Computed values

Zr3Cu4Ge2 (P-62m) | PET-MAD-S 1.6 (machine-learned potential) | unit cell volume (9 atoms) 142.0 Å³ | volume per atom 15.77 Å³
HfZrRe4 (F-43m, #216) | r²SCAN | unit cell volume 413.6 Å³ | number of formula units Z 4 | volume per atom 17.23 Å³